First-principles data

According to PBE, CeV4Si2N2 (space group Cmmm) has a volume of the unit cell (Z = 2) of 236.5 Å³. At the r2SCAN level, Cs2AuBi (space group P21/m) shows a cell volume V (Z = 8) of 1465 Å³ and a volume per atom of 45.77 Å³. According to r2SCAN, Hf2TiGeO8 (space group I-42m) has a volume of the unit cell (Z = 2) of 247.0 Å³. At the r2SCAN+rVV10 level, K2LiAlP2 (space group Ibam) shows a unit cell volume of 543.1 Å³ and a number of atoms in the cell of 24. According to PBEsol, HgZnO2 (space group R-3m) has a volume of the unit cell (hexagonal axes) of 160.3 Å³, a number of formula units Z of 3 and a volume per atom of 13.36 Å³. At the rev-vdW-DF2 level, BaTl2O2 (space group R-3m) (remark: doubtful: it relaxed to a cell whose proportions differ from the given one's by over 8%) shows a conventional cell volume (hexagonal axes, Z = 3) of 340.6 Å³. At the EAM (force field) level, Co3Pt3Ni2 (space group R3m) shows a cell volume V (hexagonal axes) of 302.4 Å³ and a number of formula units Z of 3. At the r2SCAN+rVV10 level, CsInPo2 (space group I4/mcm) shows a conventional cell volume (Z = 4) of 657.3 Å³. At the PBEsol level, RbVO2 (space group P4/mmm) shows a conventional cell volume of 57.36 Å³, a number of atoms in the cell of 4 and a volume per atom of 14.34 Å³. According to r2SCAN, ScAu2AgGa2 (space group P-3m1) has a volume of the conventional unit cell of 106.0 Å³, a number of formula units Z of 1 and a volume per atom of 17.67 Å³. At the AM05 level, SrAg2Au (space group R3m) shows a cell volume V (hexagonal axes, 12 atoms) of 288.5 Å³. According to WC, KNaTlPO4 (space group I-4) has a unit cell volume of 252.9 Å³ and a number of atoms in the cell of 16. According to PBEsol, MnCu2 (space group Cmcm) has a unit-cell volume (12 atoms) of 144.6 Å³. According to r2SCAN, Th2OsGe2 (space group C2/m) has a volume of the unit cell (20 atoms) of 463.2 Å³ and a volume per atom of 23.16 Å³. At the PBE+D3 level, NbF5 (niobium pentafluoride) (space group C2/m) shows a volume of the conventional unit cell (48 atoms) of 739.2 Å³. According to r2SCAN, CsNaLiAlO3 (space group Ama2) has a volume of the unit cell (Z = 4) of 407.1 Å³.